Calculated properties

| formula | method | energy of mixing from Sn and Si in the Fd-3m structure [meV/atom] |
|---|---|---|
| zinc-blende SnSi | GFN1-xTB (tight binding) | 230.8 |